crystal, space group, system, functional, result, experiment
CrAgRbO₄, "P31c, trigonal", -, DFT-r2SCAN, calculated smallest direct gap 2.43 eV, -
C₁₀H₈N₈, "P1̄, triclinic", -, DFT-HSE06, calculated smallest direct gap 3.66 eV; calculated band gap with SOC 3.65 eV, -
BiSbCl₈, "Pnma, orthorhombic", -, DFT-HSE06, calculated smallest direct gap 2.60 eV, -
HfAg₂NaF₈, "P2/m, monoclinic", -, DFT-HSE06, calculated smallest direct gap 1.17 eV; calculated band gap with SOC 1.16 eV, -
KF, Fm-3m, on the r2SCAN structure, QSGW, calculated smallest direct gap 13.15 eV, band gap = 10.9 eV
Na5CuO2S, P4/mmm, -, DFT-HSE06, calculated smallest direct gap 3.42 eV; calculated band gap with SOC 3.10 eV, -
Yb3Ga5O12, Ia-3d, -, HSE06+D3, calculated smallest direct gap 4.95 eV; calculated band gap with SOC 4.71 eV; density 7.93 g/cm³; decomposition energy ΔEd (compound minus competing phases) -37 meV atom⁻¹, -
V₂Sr₄O₉, "P3̄c1, trigonal", -, DFT-r2SCAN, calculated smallest direct gap 2.27 eV, -
AgRbS₃, "C2/c, monoclinic", -, DFT-HSE06, calculated smallest direct gap 2.39 eV; calculated band gap with SOC 1.96 eV, -
W₂HgSe₂S₂, "Pm, monoclinic", -, DFT-HSE06, calculated smallest direct gap 0.58 eV; calculated band gap with SOC 0.55 eV, -
KGe2Se4, Cm, -, DFT-HSE06, calculated smallest direct gap 2.48 eV; calculated band gap with SOC 2.20 eV, -
LaIBrF, R3m, -, r2SCAN+rVV10, calculated smallest direct gap 3.28 eV; calculated band gap with SOC 2.96 eV, -
AcBO₃, "Pnma, orthorhombic", -, DFT-HSE06, calculated smallest direct gap 6.65 eV; calculated band gap with SOC 6.63 eV; calculated SOC-corrected minimum direct gap 6.63 eV, -
BaPtSbO6, P312, -, DFT-HSE06, calculated smallest direct gap 1.12 eV, -
ULa₂Tl₃S₆, "C2/m, monoclinic", -, DFT-HSE06, calculated smallest direct gap 1.54 eV, -
UCuCa₂S₅, "Cmc2₁, orthorhombic", -, DFT-HSE06, calculated smallest direct gap 1.66 eV, -